Task: estimate the r2SCAN+rVV10 result for CsPt2S3 (R-3m).
Answer: theoretical density 6.80 g/cm³, ΔE vs. competing phases -51 meV/atom and atomization energy per atom 4.53 eV/atom

Task: estimate the r2SCAN result for amorphous Co72P17Nb6C5 (remark: a learned potential made the glass).
Answer: density (d) 8.085 g/cm³ and energy of formation -0.067 eV/atom

Task: estimate the r2SCAN+U result for Li2NiO2 (P-3m1).
Answer: theoretical density 4.18 g/cm³ and ΔE vs. competing phases 0 meV/atom

Q: What does r2SCAN give for Ni2CuS3 (R3m, #160)?
A: The theoretical density is 5.14 g/cm³, the ΔE vs. competing phases is 68 meV/atom, the atomization energy per atom is 4.02 eV/atom and the N(EF) is 0.42 per eV per atom.